[r2SCAN+rVV10] monolayer SnO on HfSiS: unrelaxed W_sep = 0.245 J/m², interlayer distance = 3.43 Å, contact work function = 4.73 eV, vacuum level change (sheet-covered minus bare surface) = -0.106 eV
[r2SCAN+rVV10] Nb2CS2–ML ZrSe2 interface: unrelaxed W_sep = 0.278 J/m², interlayer distance = 3.292 Å, contact work function = 5.786 eV, vacuum level change (sheet-covered minus bare surface) = -0.087 eV
[r2SCAN+rVV10] monolayer GaSe on Pd(110): unrelaxed W_sep = 1.262 J/m², interlayer distance = 2.166 Å, contact work function = 4.850 eV, vacuum level change (sheet-covered minus bare surface) = -0.337 eV
[r2SCAN+rVV10] Bi(01-12)–ML InSe interface: unrelaxed W_sep = 0.284 J/m², contact work function = 4.111 eV, vacuum level change (sheet-covered minus bare surface) = 0.138 eV
[r2SCAN+rVV10] As(0001)–ML ZrS2 interface: unrelaxed W_sep = 0.387 J/m², interlayer distance = 2.80 Å, contact work function = 4.29 eV, vacuum level change (sheet-covered minus bare surface) = 1.00 eV
[r2SCAN+rVV10] V(110)–ML GaSe interface (remark: the sheet didn't stay whole): unrelaxed W_sep = 3.643 J/m², interlayer distance = 2.016 Å, contact work function = 5.058 eV, vacuum level change (sheet-covered minus bare surface) = -0.194 eV
[r2SCAN+rVV10] graphite–ML ZrSe3 interface: unrelaxed W_sep = 0.299 J/m², interlayer distance = 3.523 Å, contact work function = 4.524 eV, vacuum level change (sheet-covered minus bare surface) = 0.397 eV
[r2SCAN+rVV10] monolayer PtTe2 on CoSi2(111): unrelaxed W_sep = 0.887 J/m², interlayer distance = 2.393 Å, contact work function = 5.284 eV, vacuum level change (sheet-covered minus bare surface) = -0.663 eV
[r2SCAN+rVV10] monolayer PtSe2 on ZrN(100): unrelaxed W_sep = 1.621 J/m², interlayer distance = 2.782 Å, contact work function = 2.173 eV, vacuum level change (sheet-covered minus bare surface) = 2.514 eV
[r2SCAN+rVV10] monolayer arsenene on NiSi2(111) (remark: the sheet didn't stay whole): unrelaxed W_sep = 1.124 J/m², interlayer distance = 2.547 Å, contact work function = 4.563 eV, vacuum level change (sheet-covered minus bare surface) = -0.184 eV
[r2SCAN+rVV10] ZrC(100)–ML MoTe2 interface: unrelaxed W_sep = 0.515 J/m², interlayer distance = 3.312 Å, contact work function = 4.007 eV, vacuum level change (sheet-covered minus bare surface) = 0.041 eV
[r2SCAN+rVV10] Zr(0001)–ML MoSe2 interface: unrelaxed W_sep = 2.430 J/m², interlayer distance = 1.973 Å, contact work function = 4.326 eV, vacuum level change (sheet-covered minus bare surface) = 0.092 eV